Computed values

compound; symmetry; method; result
Pd7Cu4Au; P-3m1; DFT-r2SCAN; "unscreened Drude plasma energy 3.91 eV; smallest principal value of unscreened ħω_p 3.55 eV; localized surface plasmon resonance quality factor −ε_1/ε_2 at 633 nm 0.53; percentage of solar radiation absorbed by an opaque slab 34 %; luminous transmittance of a 10 nm thick film 28 %; width of the energy range where the principal components of Re ε differ in sign 0.00 eV"
NaSrAg2Te4; I4mm; r²SCAN+rVV10; "unscreened Drude plasma energy 4.54 eV; smallest principal value of unscreened ħω_p 0.16 eV; lowest plasmon frequency 2.14 eV; spectral width of the transmission window above the plasmon 0.00 eV; percentage of solar radiation absorbed by an opaque slab 50 %"